Ca3La2Ag3ScF18 (P3) by PBE0 → conventional cell volume 360.7 Å³, number of atoms in the cell 27
Ta2NbV3Mn6 (Cmmm) by PET-OMat-S (machine-learned potential) → conventional cell volume 316.4 Å³, number of atoms in the cell 24, volume per atom 13.18 Å³